First-principles data

We ran r2SCAN on Ta4CO3 in Pm-3m (remark: doubtful: the cell and its end members may not have kept one structure) and found that its mixing energy relative to TaC and TaO in the Fm3̄m structure is -38.16 meV/atom.